Within r2SCAN+rVV10, Ca3LaTe4 in Cmmm, orthorhombic is found to have a La 5d PDOS per atom integrated over occupied states of 2.2, a La 4f PDOS per atom integrated over occupied states of 0.2, an E_F-referenced center of mass of the occupied La 4f partial DOS of -2.85 eV, a Te 5s PDOS per atom integrated over occupied states of 1.8, an E_F-referenced center of mass of the occupied Te 5s partial DOS of -12.25 eV and a Te 5p PDOS per atom integrated over occupied states of 5.1.

A (021)-oriented surface of Cs3AsTe4 in Pnma, orthorhombic was studied in r2SCAN+rVV10, where its surface formation energy equals 0.3 J/m2.